LiGeBr3 in R3c, carriers: both by a calculation of masses (PBEsol's bands fitted to HSE06's, with spin-orbit coupling) => valence band complexity factor N_v*K* from HSE06 1, assured valence-band Fermi surface complexity factor N_v*K* from HSE06 1, minimum same-k energy spacing between the topmost valence band and the next near the valence band maximum in HSE06 0.67 eV
chalcopyrite zinc silicon arsenide, carriers: both by a calculation of masses (PBEsol's bands fitted to HSE06's, with spin-orbit coupling) => valence band complexity factor N_v*K* from HSE06 0.90, assured valence-band Fermi surface complexity factor N_v*K* from HSE06 0.9, minimum same-k energy spacing between the topmost valence band and the next near the valence band maximum in HSE06 0.05 eV